- AgLaOTe [P4/nmm, No. 129]: r²SCAN+SOC intrinsic thermopower at 900 K 302 μV K⁻¹
- Au4BiLa2Sn [P-3m1, No. 164]: r²SCAN free-carrier plasma energy without interband screening 3.47 eV, unscreened plasma energy (minimum over polarisation directions) 2.86 eV, lowest plasmon energy 12.14 eV, quasi-static Q_LSPR (−ε1/ε2) at 633 nm 0.24, percentage of solar radiation absorbed by an opaque slab 43 %, daylight transmittance of a 10 nm film 30 %
- anti-ThCr2Si2-type BiGd2O2, Ca in dilute solid solution: r²SCAN (remark: it replaces Gd) solution energy referenced to the solute chemical potential at saturation 0.27 eV, solute relaxation volume 4.5 Å³ per solute atom
- Ca4PdPt [C2/c, No. 15]: r²SCAN average Bader volume of Ca 17.9 Å^3, average Bader volume of Pd 41.4 Å^3, average Bader volume of Pt 55.1 Å^3
- Mg2Pd3Pt3 [Pmmm, No. 47]: r²SCAN average volume per atom 15.2 Å³/atom
- CaAu3Ge [I4mm]: r²SCAN average Bader volume of Ca 14.7 Å^3, average Bader volume of Au 24.8 Å^3, average Bader volume of Ge 16.7 Å^3
- FeMnTi2 [P4/mmm, No. 123]: r²SCAN colour parameter L* 73, a* value 1, CIELAB b* (+ yellow, − blue) -2, C*ab 2
- Rh5Zr3 [Cmmm, No. 65]: r²SCAN average Bader volume of Zr 12.5 Å^3, average Bader volume of Rh 18.8 Å^3
- AgCaZn [C2/m, No. 12], (001) facet: learned potential, on a structure that it relaxed and DFT didn't OH adsorption energy from a machine learning potential (structure relaxed with that potential, not DFT) -1.54 eV
- CoIn2 [P4/mmm]: r²SCAN magnitude of e²qQ/h at the In site 418 MHz, maximum indium nuclear quadrupole resonance (NQR) frequency 67.7 MHz
- IrSbTe [P213, No. 198]: r²SCAN Poisson's ratio νH in the Hill approximation 0.228, polycrystalline longitudinal sound velocity 4.804 km s⁻¹, S-wave velocity of the polycrystalline material 2.850 km s⁻¹, ΘD (elastic) 333.7 K
- Cl6CrNp [C2/m, No. 12]: r²SCAN+U+rVV10 formation energy from the elements -1.83 eV/atom